Simulation summary

Crystal, Symmetry, System, Theory, Remark, CBM depth below vacuum [eV]
orthorhombic Sr3BCNCl2, Pnma, "(100) facet, outermost layer Cl, subsurface Cl, from the bulk band edges", DFT-HSE06, -, 2.18
orthorhombic OsBr4, Pbca, "(011) facet, outermost layer Br, subsurface Br, OsBr3 and OsBr3, from the bulk band edges", DFT-HSE06, -, 5.74
Ba3ZnO4, R-3c, "(10-11) surface, ending in half a plane of O over Ba, from the bulk band edges", DFT-r2SCAN, -, 1.49
orthorhombic Tl2S2Te, Cmc21, "(110) facet, 17.8 Å thick layer", DFT-PBEsol, -, 4.13
orthorhombic Bi2Sr2O7, Imma, "(001) facet, outermost layer a half layer of O, subsurface a half layer of Sr2Bi2, a half layer of O and O, from the bulk band edges", DFT-HSE06, -, 5.50
rhombohedral ordered MgSe0.5Te0.5, R3m, "(11-20) facet, 6.6 Å thick layer", DFT-HSE06, -, 3.01
monoclinic Zn3SeTe2, Cc, "(010) facet, 18.8 Å thick layer", DFT (LDA), -, 4.06
triclinic CuTb2Ge4O12, P-1, "(111) facet, outermost layer GeO, subsurface O, from the bulk band edges", DFT-r2SCAN, 4f levels left out, 5.25
hexagonal ordered W0.75Mo0.25S2, P-6m2, "(0001) facet, outermost layer S, subsurface W, S, S, W, S, S and Mo, from the bulk band edges", r2SCAN+rVV10, -, 4.37
orthorhombic Cd2OSe, Cmc21, "(110) facet, 3.6 Å thick layer", HSEsol, doubtful: this k-mesh is coarse for a metal, 3.63
trigonal ordered Mg0.5Hg0.25Zn0.25Te, P3m1, "(11-20) facet, 4.5 Å thick layer", DFT-PBEsol, -, 3.31
Hg2(H4TeO6)(H6TeO6)·2H2O, P-1, "(-111) surface, ending in H over H, O and H2O2, from the bulk band edges", r2SCAN+rVV10, -, 3.49
tetragonal BiGaNi2Zr2, I-42d, "(112) facet, outermost layer Zr, subsurface Zr and 2 Ni, from the bulk band edges", DFT-r2SCAN, -, 2.90
orthorhombic Sb2O3, Pccn, "(100) facet, outermost layer Sb, subsurface O, from the bulk band edges", DFT-r2SCAN, -, 2.61
CoPTe, P213, "(001) surface, 8.6 Å film", mTASK, -, 4.25
Sr4PtZr3O12, P-1, "(010) surface, ending in O over O and SrO, from the bulk band edges", DFT-HSE06, -, 3.16
orthorhombic ordered Mg0.5Cd0.5O, Pmmn, "(010) facet, 9.0 Å thick layer", OFR2, -, 3.49
monoclinic CoCa2TeO6, P21/c, "(001) facet, outermost layer a half layer of Ca2O2, subsurface 2 O, from the bulk band edges", r2SCAN+U, -, 1.53
cubic WMnSrBaO6, F-43m, "(111) facet, outermost layer a half layer of Mn, subsurface BaO3, from the bulk band edges", r2SCAN+U, -, 0.99
hexagonal RbFr2Sb, P63/mmc, "(0001) facet, 18.0 Å thick layer", DFT-PBEsol, -, 1.94
orthorhombic TlF, Pbcm, "(201) facet, outermost layer Tl, subsurface F, from the bulk band edges", r2SCAN+rVV10, -, 2.84
tetragonal ordered Hf0.875Zr0.125O2, I-4m2, "(001) facet, outermost layer 4 O, subsurface 4 Hf, from the bulk band edges", DFT-r2SCAN, -, 3.24
tetragonal InCu2O4, I41/a, "(101) facet, outermost layer O, subsurface InO, from the bulk band edges", DFT-HSE06, -, 5.23
bandylite (CuBO4H4Cl), -, "(102) facet, outermost layer Cl (out of Cu2O2H2Cl2), subsurface H (out of OH), O (out of BO), a half layer of H, a half layer of H, O, B (out of BO), O (out of OH), Cu2O2H2Cl (out of Cu2O2H2Cl2) and OH, from the bulk band edges", DFT-HSE06, -, 4.72